With r²SCAN, we obtain for orthorhombic Mo₃Ga₂B₂ (Immm, #71) a volume of the conventional unit cell (Z = 2) of 174.6 Å³.

Calculations on L12 PtCu₃ with PBE yield a cell volume (Z = 1) of 51.64 Å³.